crystal; space group; functional; result
Mg2CuBS4; I-4; r²SCAN; "unit cell volume 288.0 Å³; number of atoms in the cell 16"
γ-titanium aluminide; -; revTPSS; "unit cell volume 31.78 Å³; number of atoms in the cell 2"
Ni9PtFeMn; P4mm; PET-OMat-S (machine-learned potential); unit cell volume (Z = 1) 137.7 Å³
Cd3Zn3Se2Te4; P3m1; PBE; "unit cell volume (Z = 1) 365.5 Å³; volume per atom 30.46 Å³"
cesium potassium antimonide (CsK2Sb); Fm-3m; PET-OMAD-S (machine-learned potential); unit cell volume (Z = 4) 621.7 Å³
Al5In3P6As2; R3m; GFN1-xTB (tight binding); unit cell volume (hexagonal axes, 48 atoms) 1119 Å³
MgCr4Mo; F-43m; r²SCAN; "unit cell volume (Z = 4) 314.2 Å³; volume per atom 13.09 Å³"
Ag3PdLa4; P4/mmm; r²SCAN; "unit cell volume 215.8 Å³; number of formula units Z 1"
In2Ni3Ge; P6/mmm; HISS; "unit cell volume (Z = 1) 94.49 Å³; volume per atom 15.75 Å³"
Cu3MgGeTc3O12; R3; r²SCAN+U; "unit cell volume (hexagonal axes) 613.8 Å³; number of formula units Z 3; volume per atom 10.23 Å³"
Sn4Au3; C2/m; PET-OMAD-S (machine-learned potential); "unit cell volume (Z = 2) 328.2 Å³; volume per atom 23.44 Å³"
Ag6Au2Sb; Immm; BEEF-vdW; "unit cell volume (Z = 2) 350.8 Å³; volume per atom 19.49 Å³"